Simulation summary

[r2SCAN meta-GGA] Hf2MnInPb2 in P4/mmm: crystal density = 10.59 g/cm³, E_coh = 3.97 eV per atom, density of states at the Fermi energy = 0.553 per eV per atom
[r2SCAN meta-GGA] inverse perovskite Sc3InC: E_f = -0.86 eV per atom
[PW91] L12 LiAl3: bulk modulus B = 62 GPa
[DFT (PBEsol)] MoTaNbC3 in I4mm: crystal density = 10.48 g/cm³, average nearest-neighbor distance = 2.179 Å, cell length a = 3.117 Å, unit cell dimension c = 13.23 Å, mean bond length between the Mo site and its 6 nearest neighbours = 2.207 Å
[r2SCAN+rVV10] CsLuS2 in P63/mmc: net magnetization = 0.00 μB/atom
[HSE06 hybrid DFT] lutetium oxyselenide in P-3m1: calculated bandgap energy = 3.03 eV
[DFT (PBEsol)] zinc-blende cadmium monosulfide (remark: doubtful): direction-averaged optical dielectric constant = 6.443, mean phonon thermal conductivity κph at a temperature of 300 K = 15.83 W/m-K, κl,avg (300 K, no isotope scattering) = 16.71 W/m-K, directionally averaged long-wavelength refractive index = 2.538 [lab value: electronic permittivity 5.27 (zincblende), refractive index 2.5 (hawleyite, at 589 nm); CdS (P63mc): thermal conductivity 15.91 W/(m K) (298 K)]
[r2SCAN meta-GGA] NbMo3 in P4/mmm: N(E) within ~0.2 eV of EF = 0.487 states/eV per atom, Fermi-surface average of vF = 7.446 10⁵ m/s, G_Hill = 107.8 GPa, VRH Young's modulus = 282.4 GPa, elastic stiffness coefficient c11 = 382.4 GPa, elastic stiffness coefficient c12 = 218.0 GPa
[GFN1-xTB (tight binding)] B2NP in Cm, uniaxially strained by +1.5% along [010], zero transverse strain: strain energy = 3.498 meV atom⁻¹, σ_uniaxial (tensile > 0) = 7.720 GPa
[DFT (PBEsol)] Li5Cr2H13 in C2/m: maximum magnetic moment on an individual atom = 0.75 Bohr magnetons, net magnetization = 0.00 T, energy of the lowest non-ferromagnetic order relative to the ferromagnetic state = -9 meV per magnetic atom
[r2SCAN+rVV10] Tl2CdSnSe4 in I-42m: crystal density = 7.12 g/cm³, energy relative to the most stable decomposition products = -20 meV atom⁻¹, E_coh = 3.10 eV per atom [lab value: density 7.144 g/cm³ (α, tetragonal, calculated from X-ray lattice parameters)]
[SevenNet-l3i5 (machine-learned potential)] Sn2GeSi in P-4m2: elastic stiffness coefficient c44 = 25.81 GPa, Poisson's ratio (Hill) = 0.319, Vickers hardness predicted by an empirical model = 3.452 GPa, polycrystalline longitudinal elastic wave velocity vl = 4.141 km s⁻¹, speed of sound (shear waves, polycrystal) = 2.136 km s⁻¹, elastic Debye temperature θD = 234.4 K
[r2SCAN meta-GGA] BaMg2Sn2 in P4/nmm: crystal density = 4.81 g/cm³, energy relative to the most stable decomposition products = 10 meV atom⁻¹, E_coh = 2.96 eV per atom, density of states at the Fermi energy = 0.22 per eV per atom
[PBE+U] PbFe3Mn4O12 in R-3: net magnetization = 0.00 μB/atom
[r2SCAN meta-GGA] Li2W4O13 in C2: E_f = -2.35 eV per atom
[DFT (PBEsol)] strontium chloride fluoride in F-43m: highest phonon frequency at q = 0 for the cell used in the calculation = 242.6 1/cm